{"compound": "B2 PdCa", "method": "PET-OMAD-S (machine-learned potential)", "orientation-averaged linear thermal expansion coefficient αL(300 K) [10⁻⁶/K]": 18.72, "heat-capacity-weighted average of the mode Grüneisen parameters at 300 K": 1.747, "constant-pressure heat capacity (Cp) at 300 K [J/(mol K)]": 49.58, "entropy at 298.15 K [J/(mol K)]": 84.68}
{"compound": "cubic Mg2Sn", "measured": "linear thermal expansion coefficient = 16 10⁻⁶/K (300 K), Grüneisen parameter = 1.27 (high-temperature value, thermal expansion), heat capacity = 72.5 J/(mol K) (300 K), standard entropy = 101.5 J/(mol K) (298 K)", "method": "PBEsol", "orientation-averaged linear thermal expansion coefficient αL(300 K) [10⁻⁶/K]": 17.31, "heat-capacity-weighted average of the mode Grüneisen parameters at 300 K": 1.502, "constant-pressure heat capacity (Cp) at 300 K [J/(mol K)]": 72.33, "entropy at 298.15 K [J/(mol K)]": 103.92}